DFT results

formula  symmetry  functional  highest polar longitudinal optical phonon frequency [cm^-1]
Ca5Sn2As6  Pbam  r²SCAN and r²SCAN+rVV10  258